Calculated properties

At the PBEsol level, chalcopyrite BeSiN₂ shows a calculated smallest direct gap of 3.420 eV.